crystal  space group  functional  result
HgMg2O6Zn3  No. 5  LDA  unit-cell volume 245.8 Å³; number of atoms in the cell 24
Cd4SeTe3  No. 8  SevenNet-l3i5 (machine-learned potential)  unit cell volume 557.6 Å³; number of formula units Z 2
ordered Hf0.75Zr0.25C  No. 139  r2SCAN+SOC  unit-cell volume 201.8 Å³; number of atoms in the cell 16
B7MnPr2Tb  No. 63  PBE  unit-cell volume 548.2 Å³; number of formula units Z 4
Ca2Cl3Cs2FH2  No. 69  SevenNet-0+D3(BJ) (machine-learned potential)  conventional cell volume 996.1 Å³; number of formula units Z 4
Ca2NiGe2  C2/m  r2SCAN  unit cell volume 413.2 Å³; number of formula units Z 4; volume per atom 20.66 Å³
PbSiCSn  Pmm2  PBEsol  cell volume 169.2 Å³; number of formula units Z 2
As2CaZn2  No. 164  LDA  cell volume V 97.75 Å³; number of atoms in the cell 5
La3Mg3PdAu2  P-62m  r2SCAN  cell volume V (Z = 1) 225.4 Å³
Nb11V  No. 65  GFN1-xTB (tight binding)  volume of the unit cell 435.1 Å³; number of atoms in the cell 24; volume per atom 18.13 Å³
HfPdCoSi2  I-4m2  optB88-vdW  cell volume V 146.2 Å³; number of atoms in the cell 10
Eu9Si6Sr  No. 87  PBE+U  cell volume 974.7 Å³; number of formula units Z 2; volume per atom 30.46 Å³
CdPb4Te5  No. 139  r2SCAN  conventional cell volume 672.9 Å³; number of atoms in the cell 20
Fe3AlGe2  Cmmm  HSE06  unit cell volume (12 atoms) 183.9 Å³
CLiO2  No. 14  PET-OMat-S+D3(BJ) (machine-learned potential)  cell volume 149.3 Å³; number of atoms in the cell 16; volume per atom 9.331 Å³
BaO6SrTiZr  No. 216  rigid-ion Morse (force field)  unit cell volume 537.5 Å³; number of formula units Z 4; volume per atom 13.44 Å³